Simulation summary

crystal; space group; functional; result
LaZnAl3; I4mm; r2SCAN meta-GGA; "cell volume V 203.3 Å³; number of formula units Z 2"
Hf4HgPd; P4/mmm, No. 123; r2SCAN meta-GGA; "cell volume V 122.4 Å³; number of atoms in the cell 6; volume per atom 20.40 Å³"
N5Nb2V2Zr; Imm2, No. 44; DFT (PBEsol); "cell volume V (Z = 2) 200.7 Å³; volume per atom 10.04 Å³"
α-cristobalite silica; P4_12_12, No. 92; rigid-ion Morse (force field); "cell volume V (Z = 4) 159.6 Å³; volume per atom 13.30 Å³"
Lu4O5S; P21/m; r2SCAN meta-GGA; "cell volume V 279.4 Å³; number of formula units Z 2"
bismuth telluride; R-3m, No. 166; MACE-MPA-0+D3(BJ) (machine-learned potential); "cell volume V (hexagonal axes) 508.2 Å³; number of atoms in the cell 15"
Ba2Mg3; Fdd2; r2SCAN meta-GGA; "cell volume V 1581 Å³; number of atoms in the cell 40"
In5MgSr6; Immm, No. 71; r2SCAN meta-GGA; "cell volume V 810.2 Å³; number of atoms in the cell 24"
AuBa4CuP4Pd2; Imm2, No. 44; PET-OMat-S (machine-learned potential); "cell volume V 599.9 Å³; number of atoms in the cell 24"
Co4Fe; R-3m, No. 166; MACE-MPA-0 (machine-learned potential); "cell volume V (hexagonal axes) 167.9 Å³; number of formula units Z 3"
Rb4Hg3Cl10; I4/mmm; r2SCAN+rVV10; cell volume V (Z = 2) 1015 Å³
BiIn2Sb; P-4m2, No. 115; PET-MAD-S 1.6+D3(BJ) (machine-learned potential); "cell volume V 143.9 Å³; number of atoms in the cell 4"
LaGa3O6; Pnma; r2SCAN meta-GGA; "cell volume V 505.6 Å³; number of atoms in the cell 40"
Y4P2Te3; P-6m2; MACE-MPA-0 (machine-learned potential); "cell volume V 277.4 Å³; number of atoms in the cell 9"
Heusler GeLiPd2; -; HSE06+D3; cell volume V (16 atoms) 206.1 Å³
BaBSe3; C2/m; r2SCAN+rVV10; cell volume V (20 atoms) 573.6 Å³
NiO6PuRa2; Fm-3m, No. 225; r2SCAN+U; "cell volume V 594.0 Å³; number of formula units Z 4"
CoFe3Pt4; P4/mmm, No. 123; DFT (PBEsol); cell volume V (Z = 1) 106.4 Å³
Be4N4Si; Cmcm, No. 63; DFT (PBE); cell volume V (Z = 4) 269.3 Å³
CdInPSe; R3m, No. 160; WC; cell volume V (hexagonal axes, 12 atoms) 324.3 Å³
C3NbTa3W2; P3m1, No. 156; r2SCAN meta-GGA; cell volume V (Z = 1) 120.3 Å³
Mg4PdPt2; R-3m, No. 166; HISS; "cell volume V (hexagonal axes) 368.7 Å³; number of formula units Z 3"
Sn3Si2; Imm2; PET-OMAD-S (machine-learned potential); "cell volume V 558.7 Å³; number of formula units Z 4"
CrH6NaSr; F-43m, No. 216; r2SCAN meta-GGA; cell volume V (Z = 4) 420.5 Å³
HgLiNpO5; C2/c, No. 15; r2SCAN meta-GGA; cell volume V (32 atoms) 474.9 Å³
AsInSe3; Cmc2_1, No. 36; HSE06+D3; "cell volume V 466.0 Å³; number of atoms in the cell 20"
OZr3; P-31c, No. 163; vdW-DF3-opt1; cell volume V (Z = 4) 281.5 Å³
Ag8Cd4FeS4Se12Sn3; Cm, No. 8; r2SCANh; "cell volume V 1693 Å³; number of formula units Z 2"
Cu3Mn2O6Ta; C2/m, No. 12; HSE06 hybrid DFT; "cell volume V (24 atoms) 307.9 Å³; volume per atom 12.83 Å³"
MgMn2GeO6; R3; PET-OMat-S (machine-learned potential); "cell volume V (hexagonal axes, Z = 3) 313.9 Å³; volume per atom 10.46 Å³"
Cd5HgS6; Cm; r2SCAN meta-GGA; "cell volume V 613.7 Å³; number of formula units Z 2"
Cu2O5V; C2/c, No. 15; r2SCAN meta-GGA; "cell volume V 741.8 Å³; number of atoms in the cell 64"